## Ca3Al2O6 in I4/mmm
r2SCAN+D4 results
conventional cell volume: 250.6 Å³
number of atoms in the cell: 22
volume per atom: 11.39 Å³

## Mn3Ga4 in Immm, #71
PBEsol results
volume of the unit cell: 190.6 Å³
number of atoms in the cell: 14

## Cu2ZrS3 in C2/m, #12
PET-OMAD-S (machine-learned potential) results
unit cell volume (24 atoms): 433.7 Å³
volume per atom: 18.07 Å³

## Pb8Zr7TcO24 in R3, #146
r2SCAN results
cell volume (hexagonal axes): 1708 Å³
number of formula units Z: 3

## gillespite I (BaFeSi4O10)
PBE+D3 results
remark: D3 may have made this false
volume of the unit cell (Z = 4): 926.1 Å³

## Li5PS in P4/mmm
HSE06 results
cell volume (7 atoms): 97.57 Å³
volume per atom: 13.94 Å³

## daubréelite (iron chromium sulfide)
PET-OMat-S (machine-learned potential) results
cell volume V (56 atoms): 992.2 Å³

## Sr3Fe4CrO12 in C2, #5
r2SCAN+U results
volume of the unit cell: 585.2 Å³
number of atoms in the cell: 40

## La2ScAg in P4mm
HSE06 results
unit cell volume: 117.8 Å³
number of atoms in the cell: 4

## Ca4PBr5 in C2/m, #12
LDA results
cell volume V (Z = 2): 566.1 Å³
volume per atom: 28.31 Å³

## InGaN2 in C2/m, #12
PBE results
unit cell volume: 90.95 Å³
number of formula units Z: 2

## Ca2CdH6 in I4/mmm
WC results
cell volume V (18 atoms): 196.9 Å³

## Zr2TeO7 in P21/c, #14
r2SCAN results
cell volume (40 atoms): 500.0 Å³

## TaV2W3Mo6 in Cmmm, #65
r2SCAN results
conventional cell volume (24 atoms): 371.5 Å³
volume per atom: 15.48 Å³

## Hf5Pt3B in P63/mcm, #193
r2SCAN+rVV10 results
volume of the unit cell (Z = 2): 311.8 Å³
volume per atom: 17.32 Å³

## Y2MgO4 in P21/m, #11
r2SCAN results
cell volume: 198.4 Å³
number of atoms in the cell: 14